[r2SCAN] BaPd2Au in R-3m: conventional cell volume (hexagonal axes, Z = 9) = 766.1 Å³
[HSE06] HgMg2Se3 in Cc, No. 9: conventional cell volume (Z = 4) = 655.9 Å³, volume per atom = 27.33 Å³
[r2SCAN+rVV10] Mg3Fe2Ga4Te12 in I-42m: conventional cell volume = 1310 Å³, number of atoms in the cell = 42, volume per atom = 31.20 Å³
[PBE] NiNb4B4 in Immm, No. 71: conventional cell volume (Z = 2) = 205.7 Å³
[MACE-MPA-0 (machine-learned potential)] Co5Ru in P-62m, No. 189: conventional cell volume (6 atoms) = 68.35 Å³
[r2SCAN] SnCsI3 in Cmcm, No. 63: conventional cell volume (Z = 4) = 912.2 Å³
[PBE] fcc Ir in Fm-3m: conventional cell volume = 57.82 Å³, number of atoms in the cell = 4, volume per atom = 14.46 Å³
[r2SCAN] CdAgLaAs2 in P3m1, No. 156: conventional cell volume = 121.6 Å³, number of formula units Z = 1, volume per atom = 24.33 Å³
[r2SCAN] Sn2CuMgSr in I-4m2, No. 119: conventional cell volume = 249.8 Å³, number of atoms in the cell = 10
[r2SCAN] Ga2Ni2Ge in P-3m1, No. 164: conventional cell volume (Z = 2) = 137.7 Å³
[PBE] GeTi2O6 in C222, No. 21: conventional cell volume (Z = 2) = 346.2 Å³
[r2SCAN] Th5CSb3 in P63/mcm, No. 193: conventional cell volume = 486.4 Å³, number of atoms in the cell = 18